Simulation summary

r2SCAN+rVV10 gives La₁₀C₄I₁₅ (P-1, no. 2) a volume of 36 Å³ per atom.
r2SCAN meta-GGA gives Ca4N2Te (Cmcm) a formation energy of -1.2 eV per atom.
r2SCAN meta-GGA predicts that Y2NiPd (P21/m) has a permittivity at 633 nm (ε1) of -4.4 and a permittivity at 633 nm (ε2) of 18.
As measured, unstrained MgSO4 (orthorhombic, Cmcm) has a refractive index of 1.56 (at 589 nm, single value). HSE06+BSE predicts that MgSO4 (I-4) (-0.5% uniaxial strain along [001]) has a binding energy of the lowest direct exciton of 2.021 eV and a refractive index at 589 nm with excitons of 1.495.